First-principles data

| Formula | Symmetry | Theory | Result |
|---|---|---|---|
| Au2Ca2PbSr4 | No. 71 | DFT-r2SCAN | cell volume (Z = 4) 1255 Å³ |
| AlLa | No. 221 | rev-vdW-DF2 | cell volume 54.23 Å³; number of formula units Z 1 |
| HfO8Ti3 | No. 121 | PET-MAD-S 1.6 (machine-learned potential) | cell volume 245.1 Å³; number of atoms in the cell 24; volume per atom 10.21 Å³ |
| CdSe2Tl2 | No. 55 | DFT-r2SCAN | cell volume 307.6 Å³; number of atoms in the cell 10 |
| CoNiZr4 | No. 97 | DFT-r2SCAN | cell volume 218.6 Å³; number of formula units Z 2; volume per atom 18.22 Å³ |
| Cs2Sb2SSe3 | P1 | DFT-r2SCAN | cell volume 324.0 Å³; number of formula units Z 1; volume per atom 40.50 Å³ |
| C3Pb2Si3Sn2 | No. 160 | DFT (LDA) | cell volume (hexagonal axes, Z = 3) 549.6 Å³ |
| Ag6MoO8Si | No. 146 | DFT-PBE | cell volume (hexagonal axes, 48 atoms) 759.0 Å³; volume per atom 15.81 Å³ |
| vacancy-ordered double perovskite Br6Rb2Te | - | DFT-HSE06 | cell volume 1331 Å³; number of formula units Z 4 |
| Al3As6PSb4 | No. 160 | MACE-MPA-0 (machine-learned potential) | cell volume (hexagonal axes) 1303 Å³; number of atoms in the cell 42; volume per atom 31.03 Å³ |
| β-Sn | I41/amd | PET-OMAD-S (machine-learned potential) | cell volume 107.1 Å³; number of atoms in the cell 4; volume per atom 26.78 Å³ |
| Li2O2Sr | No. 62 | DFT-r2SCAN | cell volume (20 atoms) 220.6 Å³; volume per atom 11.03 Å³ |
| Cu3Pd4O8 | Immm | DFT-r2SCAN | cell volume 395.7 Å³; number of atoms in the cell 30 |
| O6PoTi2 | No. 162 | DFT-r2SCAN | cell volume 107.0 Å³; number of atoms in the cell 9; volume per atom 11.89 Å³ |
| CsCl-type AlTi | - | PET-OMat-S (machine-learned potential) | cell volume (2 atoms) 32.23 Å³; volume per atom 16.12 Å³ |
| Al2BaHfO6 | No. 148 | DFT-PBEsol | cell volume (hexagonal axes) 424.5 Å³; number of atoms in the cell 30 |
| CsOsTeO6 | P4122 | r2SCAN+rVV10 | cell volume 526.0 Å³; number of atoms in the cell 36 |
| LaLi2Se4Y | No. 10 | DFT-r2SCAN | cell volume (Z = 1) 197.4 Å³; volume per atom 24.67 Å³ |
| AuSb4Te7 | No. 164 | r2SCAN+rVV10 | cell volume (12 atoms) 371.8 Å³ |
| PbTiO2S | P4/mmm | LAK | cell volume 79.28 Å³; number of atoms in the cell 5 |
| HfZrZn2 | P4mm | DFT (LDA) | cell volume 67.10 Å³; number of atoms in the cell 4 |
| CoNiAsI | P3m1 | DFT (LDA) | cell volume 77.34 Å³; number of atoms in the cell 4; volume per atom 19.34 Å³ |
| AuLi3S2 | No. 132 | DFT-r2SCAN | cell volume (12 atoms) 209.6 Å³ |
| Se2SnTe2Ti | No. 10 | rVV10 | cell volume (Z = 1) 168.9 Å³ |